Simulation summary

Crystal, Symmetry, Functional, Result
K3Li5In4, I222, r2SCAN meta-GGA, unit cell volume 690.5 Å³; number of atoms in the cell 24; volume per atom 28.77 Å³
L12 Ni3Co, Pm-3m, TPSS, unit cell volume (4 atoms) 42.09 Å³
Tl2AgCuF6, No. 225, HSE06 hybrid DFT, unit cell volume (40 atoms) 644.0 Å³
IrPtSi, No. 129, r2SCAN meta-GGA, unit cell volume 90.06 Å³; number of formula units Z 2
copper, No. 225, DFT (PBEsol), unit cell volume 45.79 Å³; number of atoms in the cell 4
barium indium niobate, No. 123, SevenNet-l3i5 (machine-learned potential), unit cell volume (10 atoms) 150.4 Å³
TiRhCoAl, No. 99, DFT (PBE), unit cell volume 53.59 Å³; number of atoms in the cell 4
high quartz (silicon dioxide), -, non-SCC DFTB (tight binding), unit cell volume 117.2 Å³; number of formula units Z 3